DFT results

formula	symmetry	case	method	result
Ru	P63/mmc	Ru migration by the vacancy mechanism, path: the easiest	r2SCAN on a learned potential's paths	migration barrier 1.79 eV
Ta₂Co₃NiSi₆	R3m	at 6 GPa	DFT-r2SCAN	change in volume -2.942 %